DFT results

Q: What does HSE06 give for a N-on-O substitution next to a Zr-on-Al substitution in alpha-alumina (R-3c)?
A: The Eb (energy released on pairing) for N_O^+1 + Zr_Al^+1 -> (N_O-Zr_Al)^+2 is -0.05 eV, the Eb (energy released on pairing) for N_O^0 + Zr_Al^+1 -> (N_O-Zr_Al)^+1 is 0.12 eV, the Eb (energy released on pairing) for N_O^-1 + Zr_Al^+1 -> (N_O-Zr_Al)^0 is 0.94 eV, the Eb (energy released on pairing) for N_O^-1 + Zr_Al^0 -> (N_O-Zr_Al)^-1 is 0.17 eV and the Eb (energy released on pairing) for N_O^-1 + Zr_Al^-1 -> (N_O-Zr_Al)^-2 is -0.55 eV.

Q: What does HSE06 give for Sc on Hf's site next to interstitial Li in monoclinic HfO2 (P21/c)?
A: The Eb (energy released on pairing) for EF at midgap is 0.54 eV and the Eb (energy released on pairing) for neutral pair from neutral constituents is 5.42 eV.

Q: What does HSE06 give for a Mg-on-In substitution next to a Zr-on-In substitution in cubic indium oxide?
A: The Eb (energy released on pairing) for Mg_In^0 + Zr_In^+1 -> (Mg_In-Zr_In)^+1 is 0.13 eV and the Eb (energy released on pairing) for Mg_In^-1 + Zr_In^+1 -> (Mg_In-Zr_In)^0 is 0.48 eV.

Task: estimate the HSE06 result for As at a substitutional site next to S at a substitutional site in diamond-cubic germanium.
Answer: Eb (energy released on pairing) for As_Ge^+1 + S_Ge^0 -> (As_Ge-S_Ge)^+1 1.04 eV

Task: estimate the r2SCAN result for a selenium divacancy in zinc-blende ZnSe (F-43m).
Answer: Eb (energy released on pairing) for V_Se^+2 + V_Se^+2 -> (V_Se-V_Se)^+4 -1.40 eV, Eb (energy released on pairing) for V_Se^0 + V_Se^+2 -> (V_Se-V_Se)^+2 0.48 eV and Eb (energy released on pairing) for V_Se^0 + V_Se^0 -> (V_Se-V_Se)^0 0.52 eV

Task: estimate the HSE06 result for a Ga-on-Zn substitution next to a N-on-O substitution in wurtzite zinc oxide (P63mc).
Answer: Eb (energy released on pairing) for EF at midgap 0.85 eV, Eb (energy released on pairing) for EF at the CBM 0.98 eV and Eb (energy released on pairing) for neutral pair from neutral constituents 2.12 eV

Q: What does HSE06 give for an Al-on-Si substitution next to a Si-on-N antisite in beta-silicon nitride?
A: The Eb (energy released on pairing) for Al_Si^0 + Si_N^+2 -> (Al_Si-Si_N)^+2 is 2.75 eV, the Eb (energy released on pairing) for Al_Si^-1 + Si_N^+1 -> (Al_Si-Si_N)^0 is -0.04 eV and the Eb (energy released on pairing) for Al_Si^-1 + Si_N^-1 -> (Al_Si-Si_N)^-2 is -1.01 eV.

Q: What does PBE0 give for a Mg-on-Sc substitution next to a vacancy on the Sc sublattice in cubic scandium oxide (remark: Mg_Sc–v_Sc(+2) can rearrange into a lower defect; the host may rearrange around Mg_Sc–v_Sc(+2); the host may rearrange around v_Sc(+2); a lower state of v_Sc(+2) may be missing)?
A: The Eb (energy released on pairing) for Mg_Sc^0 + V_Sc^+2 -> (Mg_Sc-V_Sc)^+2 is 0.65 eV.

Task: estimate the HSE06 result for B on C's site next to Be on C's site in C (Fd-3m).
Answer: Eb (energy released on pairing) for B_C^-1 + Be_C^+1 -> (B_C-Be_C)^0 2.02 eV, Eb (energy released on pairing) for B_C^-1 + Be_C^0 -> (B_C-Be_C)^-1 1.42 eV and Eb (energy released on pairing) for B_C^-1 + Be_C^-1 -> (B_C-Be_C)^-2 -0.96 eV

Task: estimate the HSE06 result for a N-on-O substitution next to a P-on-Si substitution in alpha-quartz silica (P3221).
Answer: Eb (energy released on pairing) for N_O^0 + P_Si^+1 -> (N_O-P_Si)^+1 0.32 eV and Eb (energy released on pairing) for N_O^-1 + P_Si^+1 -> (N_O-P_Si)^0 2.42 eV

Q: What does r2SCAN give for Zn on In's site next to a vacancy of P in zinc-blende InP (F-43m)?
A: The Eb (energy released on pairing) for Zn_In^-1 + V_P^+3 -> (Zn_In-V_P)^+2 is 1.21 eV and the Eb (energy released on pairing) for Zn_In^-1 + V_P^+1 -> (Zn_In-V_P)^0 is 0.70 eV.

Task: estimate the r2SCAN result for a N-on-S substitution next to a vacancy on the Mo sublattice in 2H-molybdenum disulfide (P63/mmc) (remark: the host may rearrange around N_S–v_Mo(-3); N_S–v_Mo(-3) may not be converged; N_S–v_Mo can rearrange into a lower defect).
Answer: Eb (energy released on pairing) for N_S^-1 + V_Mo^-2 -> (N_S-V_Mo)^-3 -0.60 eV